We ran HSE06 on rhombohedral La₂Co₂Ge [R3̄m, No. 166] and found that its volume of the unit cell (hexagonal axes) is 383.8 Å³ and its number of formula units Z is 3.